First-principles data

| Formula | Space group | Theory | Conventional cell volume [Å³] | Number of formula units Z |
|---|---|---|---|---|
| PaYNa$_{2}$Te$_{4}$ | P2/m | r2SCAN+rVV10 | 250.7 | 1 |